When tetragonal GaAl2N3 (I4/mmm, #139) ((100) biaxial strain, ε = -0.75%) is calculated with r2SCAN, the electron band mass is 0.50 mₑ.